formula & space group & functional & mean interband ε2 from 800 to 2500 nm \\
\hline
AcScZn2Al2 & P-3m1 & r²SCAN & 23 \\
CaLa$_{2}$YAs$_{4}$ & P2/m & r2SCAN+rVV10 & 12 \\
Au$_{7}$Zn$_{3}$Ga & C2/m & r²SCAN & 52 \\
BaMg$_{2}$PdAl & P4/mmm & r²SCAN & 16 \\
ScZrZn2Ga2 & P-3m1 & r²SCAN & 32 \\
YRhSi & Pnma & r²SCAN & 27 \\
CaMgGa$_{3}$ & I$\bar{4}$m2 & r²SCAN & 21 \\
Ca5Au2In & I4/mcm & r²SCAN & 35 \\